According to r2SCAN, CuPt-type GaInP2 (under biaxial strain of +1% in the (10-10) plane) has a lattice constant c of 19.95 Å, a density of 4.399 g/cm³, a mean distance to the nearest neighbour of 2.419 Å, a shortest distance from In to its first shell of neighbours of 2.509 Å, a longest distance from In to its first shell of neighbours of 2.572 Å and a strain normal to the (10-10) plane of -0.655 %.
At the HSE06+D3 level, F2O6P2Ti (P-3m1, #164) (under biaxial strain of +0.75% in the (0001) plane) (remark: doubtful: two programs disagree under rVV10) shows a lattice constant c of 5.966 Å.
As measured, BiI3 (R-3) has c = 20.68 Å (BiI3 type). According to r2SCAN, rhombohedral BiI3 has a lattice constant c of 21.686 Å.
At the r2SCAN level, HfIrPtNi (Pmmm) (remark: doubtful: the cells may be in different spin or electronic states, so their differences needn't come from the stated change) shows a lattice constant c of 4.006 Å.
At the r2SCAN level, Al3In2P5 (R3m, #160) (under biaxial strain of +0.75% in the (10-10) plane) shows a lattice constant c of 49.36 Å, a density of 3.404 g/cm³, a mean distance to the nearest neighbour of 2.418 Å, a shortest distance from P to its first shell of neighbours of 2.364 Å, a longest distance from P to its first shell of neighbours of 2.571 Å and a strain normal to the (10-10) plane of -0.510 %.